DFT results

HSE run on Ba₂Co₂F₁₁ (barium cobalt fluoride) (P3₂) finished: computed Eg^dir = 4.01 eV
PBEsol+DMFT at 600 K with a fixed double counting run on Sc₂Ti₂N₃ (scandium titanium nitride) (C2/m) finished: spectral weight on magnetic ions normalised to the total at the poorer edge of the DMFT energy gap, assigned 0 if there is no gap or a broad band sets it = 0.00 %
HSE run on C₃H₉Li₂NO₇S (P1̄) finished: computed Eg^dir = 7.24 eV, computed band gap with SOC = 7.20 eV
the study of a defect (r2SCAN, against HSE06's band edges) run on ordered Ge₀.₅Si₀.₅O₂ (P3₁21), Bi_{Ge} defect finished: defect formation energy at mid-gap under the most favorable growth conditions = 2.10 eV